When LiWSb2O8 (space group Cmmm, No. 65) is calculated with HSE06 hybrid DFT, the magnitude of the largest W magnetic moment within atomic spheres is 0.41 Bohr magnetons.
We ran r2SCAN meta-GGA on InSnO2 (space group R-3m) and found that its C11 is 188 GPa, its C12 is 88.6 GPa, its C13 is 62.9 GPa, its C33 is 292 GPa, its C44 is 29.7 GPa and its C14 is -0.8 GPa.